Task: estimate the r²SCAN result for AlB2-type TaB2.
Answer: density ρ 12.30 g/cm³, E_coh 7.42 eV/atom and density of states at the Fermi energy 0.32 per eV per atom
In experiments on it, the density is 12.38 g/cm³ and the cohesive energy is 502.9 kcal/mol, or 7.269 eV per atom (derived from the formation enthalpy).